Computed values

PdPtCu2O4 (space group P2/m) / PBEsol / calculated band gap 0.00 eV